{"compound": "K3Sc3CrTe8", "space_group": "R-3m", "method": "r2SCAN+rVV10", "orbital-resolved DOS at E_F for Sc 3d (eV⁻¹ per Sc atom)": 0.070, "orbital-resolved DOS at E_F for Cr 3d (eV⁻¹ per Cr atom)": 0.086, "orbital-resolved DOS at E_F for Te 5s (eV⁻¹ per Te atom)": 0.001, "orbital-resolved DOS at E_F for Te 5p (eV⁻¹ per Te atom)": 0.25}
{"compound": "Li3BO3", "space_group": "P2_1/c", "system": "vacant oxygen site, site 4e at 0.47 0.14 0.4", "method": "HSE06 hybrid DFT", "(−1/−2) thermodynamic transition level above the valence band edge [eV]": 6.81, "(−1/−2) thermodynamic transition level below the conduction band edge [eV]": 0.46}
{"compound": "AsP", "space_group": "P2_1/m", "method": "r2SCAN+rVV10", "orbital-resolved DOS at E_F for As 4s (eV⁻¹ per As atom)": 0.009, "orbital-resolved DOS at E_F for As 4p (eV⁻¹ per As atom)": 0.049, "orbital-resolved DOS at E_F for P 3p (eV⁻¹ per P atom)": 0.044}
{"compound": "RbCuTiSeS2", "space_group": "P2_1/m", "method": "r2SCAN meta-GGA", "shortest Cu–S distance [Å]": 2.25, "shortest Ti–S distance [Å]": 2.36, "shortest Ti–Se distance [Å]": 2.62, "shortest Rb–S distance [Å]": 3.35}